Simulation summary

r2SCAN+rVV10 shifted to the HSE06 gap predicts that monoclinic C$_4$H$_2$Ag$_2$O$_4$ (P2$_1$/c) has an optical absorption edge at 1 μm⁻¹ (direct transitions only) of 3.28 eV, a computed E$_{onset}$ − E$_g$ of 0.23 eV, an optical absorption edge at 10 μm⁻¹ (direct transitions only) of 3.38 eV, an α$_{dir}$(589 nm) of 0.00 per μm and an ideal solar cell efficiency for a 0.5 μm thick absorber with direct absorption only of 2.3 %.
r²SCAN predicts that half-Heusler ScPdSb (F-43m) has an average LO phonon energy of 28 meV.
r2SCAN+rVV10 predicts that monoclinic C$_{10}$H$_{13}$NO (P2$_1$) has a nearest-neighbour H–N distance of 1.02 Å, a nearest-neighbour C–H distance of 1.08 Å, a nearest-neighbour C–O distance of 1.24 Å and a distance between nearest carbon atoms of 1.39 Å.
r²SCAN predicts that tetragonal SrCo$_2$Sn$_2$ intermetallic (I4/mmm) has a DOS near E$_F$ (about ±0.2 eV) of 0.568 states/eV per atom.
r²SCAN gives BaSrF4 (P4/mmm) an in-plane (ab) hole effective mass of 4.0 m_0 and a m$_h$* along c of 2.8 m_0.
PET-OMAD-S (machine-learned potential) predicts that triclinic ordered AgZnInTe$_{0.5}$Se$_{2.5}$ (P1) has a V/N of 26.5 Å³/atom.
r²SCAN predicts that tetragonal samarium magnesium germanide (Sm$_2$MgGe$_2$) (P4/mbm) has an electric field gradient (EFG) V$_{zz}$ at magnesium nuclei of -0.39 ×10²¹ V/m², an electric field gradient asymmetry η at the magnesium nucleus of 0.00, an abs(C$_Q$) for Mg of 1.90 MHz, a highest NQR transition frequency for Mg of 0.569 MHz, an electric field gradient (EFG) V$_{zz}$ at germanium nuclei of 9.13 ×10²¹ V/m² and an electric field gradient asymmetry η at the germanium nucleus of 0.95.
r2SCAN with spin–orbit coupling gives triclinic C$_{16}$H$_{18}$N$_4$O$_2$ (P$\bar{1}$) a spin-orbit-induced spin splitting in the valence band of 0.00 meV, a k-linear spin-splitting coefficient of the valence band of 0.00 eV Å, a conduction-band spin splitting Δ$_c$ of 0.00 meV and a coefficient α of the linear-in-k spin splitting in the conduction band of 0.00 eV Å.